Task: estimate the r2SCAN + spin-orbit coupling result for holes in α-cristobalite SiO2 (P41212).
Answer: Seebeck coefficient at 300 K (doping 1e+18 per cm³) 604 μV/K, Seebeck coefficient at 300 K (doping 1e+19 per cm³) 407 μV/K, Seebeck coefficient at 300 K (doping 1e+20 per cm³) 224 μV/K and Seebeck coefficient at 300 K (doping 1e+21 per cm³) 125 μV/K

Task: estimate the r2SCAN+U+rVV10 shifted to the HSE06 gap result for FePoBr6 (P-1).
Answer: onset of direct absorption at 1 per μm 2.97 eV, computed onset above band gap 0.21 eV, onset of direct absorption at 10 per μm 3.23 eV, direct absorption at 589 nm 0.00 per μm and efficiency of an ideal solar cell 0.5 μm thick by direct absorption 4.6 %

Q: What does r2SCAN + spin-orbit coupling give for Tl2Pd2O7 (Fd-3m)?
A: The r2SCAN gap with the coupling is 1.43 eV.

Q: What does r²SCAN give for Ga5AuCa2 (No. 63)?
A: The colour CIELAB (L*) is 82, the colour CIELAB (a*) is 2, the colour CIELAB (b*) is 0.00 and the colour CIELAB (C*) is 2.

Q: What does r²SCAN give for CaAg2ZrF8 (I-4)?
A: The energy above hull is 36 meV/atom, the cohesive energy is 4.84 eV/atom and the density is 4.93 g/cm³.

Q: What does optB88-vdW give for aluminum-site lead in AlTi4CN2 (No. 194) (with 25% lead)?
A: The density of states within about 0.4 eV of the Fermi level is 0.438 states/eV per atom.

Task: estimate the HSE06 result for ThMnCsS3 (No. 63).
Answer: computed gap of one spin 2.99 eV

Q: What does WC give for NiNbTa (No. 46)?
A: The density of states within about 0.2 eV of the Fermi level is 1.111 states/eV per atom.

Q: What does r²SCAN give for Ba2SiSe5 (Cm)?
A: The bulk modulus is 29 GPa.

Task: estimate the r²SCAN result for Sc2SiS (No. 63).
Answer: density 3.48 g/cm³, energy above competing phases 0 meV/atom, cohesive energy 5.42 eV/atom and states at Fermi level 0.44 per eV per atom

Task: estimate the PET-OMAD-S (machine-learned potential) result for Ta3V5 (No. 123).
Answer: formation energy 0.0 eV/atom

Task: estimate the r²SCAN result for Zn8Pt3Ba3 (No. 71).
Answer: formation energy -0.5 eV/atom